ordered In0.25Ga0.5Al0.25Sb [Aem2] by LDA => energy relative to the I-4 order 2.036 meV/atom